Computed values

1. Sn3As2S6 (space group P-3): r²SCAN+rVV10 shifted to the HSE06 gap refractive index at long wavelengths 3.34, electronic permittivity 11.1, refractive index at 589 nm 3.78, birefringence at long wavelengths 0.099, birefringence at 589 nm 0.191, onset of direct absorption at 1 per μm 1.39 eV
2. Mn3TiO6 (space group P1): r²SCAN+U shifted to the HSE06 gap refractive index at long wavelengths 2.58, electronic permittivity 6.64, refractive index at 589 nm 2.86, birefringence at long wavelengths 0.199, birefringence at 589 nm 0.464, onset of direct absorption at 1 per μm 1.58 eV
3. KNbWO6 (space group Ima2): r²SCAN shifted to the HSE06 gap refractive index at long wavelengths 2.03, electronic permittivity 4.14, refractive index at 589 nm 2.10, birefringence at long wavelengths 0.107, birefringence at 589 nm 0.126, Abbe number 21
4. dichromium pentoxide (space group Cmcm): r²SCAN+U+rVV10 shifted to the HSE06 gap refractive index at long wavelengths 2.16, electronic permittivity 4.65, refractive index at 589 nm 2.27, birefringence at long wavelengths 0.099, birefringence at 589 nm 0.079, Abbe number 12
5. Na2SrMg(PO4)2 (space group P21/c): r²SCAN shifted to the HSE06 gap refractive index at long wavelengths 1.61, electronic permittivity 2.60, refractive index at 589 nm 1.62, birefringence at long wavelengths 0.009, birefringence at 589 nm 0.009, Abbe number 81
6. Ag$_{4}$Cl$_{3}$F (space group Pmmn): r²SCAN shifted to the HSE06 gap refractive index at long wavelengths 2.00, electronic permittivity 4.00, refractive index at 589 nm 2.07, birefringence at long wavelengths 0.030, birefringence at 589 nm 0.034, onset of direct absorption at 1 per μm 3.42 eV
7. manganese metasilicate clinopyroxene: r²SCAN+U shifted to the HSE06 gap refractive index at long wavelengths 1.72, electronic permittivity 2.95, refractive index at 589 nm 1.74, birefringence at long wavelengths 0.029, birefringence at 589 nm 0.030, Abbe number 56; vs observed: MnSiO3 (rhodonite, P-1): refractive index 1.733 (at 589 nm), size of the birefringence 0.014 (natural gem mineral)
8. C12H14N2O6P2Zn (space group P-1): r²SCAN+rVV10 shifted to the HSE06 gap refractive index at long wavelengths 1.76, electronic permittivity 3.09, refractive index at 589 nm 1.80, birefringence at long wavelengths 0.343, birefringence at 589 nm 0.404, Abbe number 22
9. PoRb$_{3}$Se$_{3}$Ta (space group R3m): r²SCAN+rVV10 shifted to the HSE06 gap refractive index at long wavelengths 2.18, electronic permittivity 4.75, refractive index at 589 nm 2.38, birefringence at long wavelengths 0.041, birefringence at 589 nm 0.091, Abbe number 5.8
10. Bi$_{2}$CsKPt (space group Pmma): r²SCAN shifted to the HSE06 gap + spin-orbit coupling refractive index at long wavelengths 3.75, electronic permittivity 14.1, refractive index at 589 nm 2.89, birefringence at long wavelengths 1.295, birefringence at 589 nm 0.610, onset of direct absorption at 1 per μm 0.61 eV
11. rock-salt silver bromide (space group Fm$\bar{3}$m): r²SCAN shifted to the HSE06 gap refractive index at long wavelengths 2.24, electronic permittivity 5.01, refractive index at 589 nm 2.34, onset of direct absorption at 1 per μm 3.78 eV, theoretical onset above band gap 1.75 eV, onset of direct absorption at 10 per μm 3.88 eV; vs observed: refractive index 2.2318 (at 671 nm, 299 K), electronic permittivity 4.68 (used in low-temperature polaron analysis)
12. tetragonal lanthanum oxychloride: r²SCAN shifted to the HSE06 gap refractive index at long wavelengths 1.96, electronic permittivity 3.85, refractive index at 589 nm 1.99, birefringence at long wavelengths 0.029, birefringence at 589 nm 0.030, Abbe number 44
13. Cu$_{3}$Te$_{3}$Y (space group R$\bar{3}$): r²SCAN shifted to the HSE06 gap refractive index at long wavelengths 3.28, electronic permittivity 10.7, refractive index at 589 nm 4.36, birefringence at long wavelengths 0.144, birefringence at 589 nm 0.062, onset of direct absorption at 1 per μm 1.86 eV
14. Ag$_{2}$Cl$_{6}$MoTl (space group R$\bar{3}$): r²SCAN+U+rVV10 shifted to the HSE06 gap refractive index at long wavelengths 1.97, electronic permittivity 3.88, refractive index at 589 nm 2.03, birefringence at long wavelengths 0.012, birefringence at 589 nm 0.015, Abbe number 21
15. Be$_{2}$CsHO$_{8}$P$_{2}$ (space group P$\bar{1}$): r²SCAN shifted to the HSE06 gap refractive index at long wavelengths 1.58, electronic permittivity 2.49, refractive index at 589 nm 1.59, birefringence at long wavelengths 0.022, birefringence at 589 nm 0.022, Abbe number 89